Calculated properties

| compound | space group | theory | remark | result |
|---|---|---|---|---|
| indium(III) arsenate | P3121 | MACE-MPA-0 (machine-learned potential) | - | volume of the conventional unit cell (Z = 3) 312.2 Å³ |
| Ni1 Sc1 Sn3 | Cmmm | r2SCAN | - | volume of the conventional unit cell (Z = 4) 444.0 Å³ |
| B2 La4 N5 | C2/m | PBEsol | - | volume of the conventional unit cell (Z = 2) 320.6 Å³ |
| Bi3 Ga1 Se6 | Pnma | r²SCAN+rVV10 | - | volume of the conventional unit cell 1173 Å³; number of formula units Z 4 |
| Ga2 Se5 | P21212 | r²SCANh | - | volume of the conventional unit cell (14 atoms) 369.9 Å³; volume per atom 26.42 Å³ |
| Hf1 P2 Sc1 | R-3m | LAK | - | volume of the conventional unit cell (hexagonal axes, 12 atoms) 222.8 Å³; volume per atom 18.57 Å³ |
| ordered VMoS2Te0.5Se1.5 | Pm | rev-vdW-DF2 | - | volume of the conventional unit cell (12 atoms) 232.6 Å³ |
| Bi1 O4 Y1 | C2/c | r2SCAN | - | volume of the conventional unit cell (Z = 4) 316.5 Å³ |
| In3BO3 | P63/m | r²SCAN+rVV10 | - | volume of the conventional unit cell (14 atoms) 218.5 Å³; volume per atom 15.61 Å³ |
| diantimony trioxide | C2/m | HSE06+D3 | - | volume of the conventional unit cell (10 atoms) 158.1 Å³ |
| F2 Sb1 | P-3 | vdW-DF-cx | - | volume of the conventional unit cell 272.4 Å³; number of formula units Z 4 |
| Ag3 Au3 Ge4 P12 Si6 | R3m | r2SCAN | - | volume of the conventional unit cell (hexagonal axes) 1586 Å³; number of atoms in the cell 84 |
| scotlandite (lead(II) sulfite) | - | MACE-MPA-0 (machine-learned potential) | - | volume of the conventional unit cell (Z = 2) 157.5 Å³; volume per atom 15.75 Å³ |
| As1 F5 Fr2 O1 | I4mm | PET-MAD-S 1.6 (machine-learned potential) | - | volume of the conventional unit cell (18 atoms) 380.2 Å³ |
| Cu2 Fe1 Ga1 | P4/mmm | r2SCAN | doubtful | volume of the conventional unit cell (4 atoms) 48.90 Å³ |
| Cd1 Co2 Nd1 | Pmma | PET-OMat-S (machine-learned potential) | - | volume of the conventional unit cell 151.2 Å³; number of formula units Z 2 |
| CsPbCl2Br | P4/mmm | PET-OMAD-S+D3(BJ) (machine-learned potential) | - | volume of the conventional unit cell 178.7 Å³; number of atoms in the cell 5 |
| AgAlSe2 | P-4m2 | HISS | - | volume of the conventional unit cell 98.03 Å³; number of atoms in the cell 4 |
| O3 Pb1 Rh1 | P63/mmc | PBEsol | - | volume of the conventional unit cell (10 atoms) 131.2 Å³; volume per atom 13.12 Å³ |
| SrCr2As2 | I4/mmm | PET-OMat-S (machine-learned potential) | doubtful: it relaxed to a cell whose proportions differ from the given one's by over 8% | volume of the conventional unit cell (10 atoms) 204.2 Å³; volume per atom 20.42 Å³ |
| PbFCl-type CaBrF | P4/nmm | r2SCAN | - | volume of the conventional unit cell 123.7 Å³; number of formula units Z 2 |
| Cs2 Hg1 S2 Se2 Sn1 | C2/c | r2SCAN | - | volume of the conventional unit cell 2216 Å³; number of formula units Z 8; volume per atom 34.63 Å³ |
| Mg1 Sn5 | P-62m | SevenNet-0 (machine-learned potential) | - | volume of the conventional unit cell 161.8 Å³; number of formula units Z 1 |
| Al1 N3 Sc1 Y1 | I4mm | PET-OMat-S (machine-learned potential) | - | volume of the conventional unit cell (Z = 2) 144.1 Å³; volume per atom 12.01 Å³ |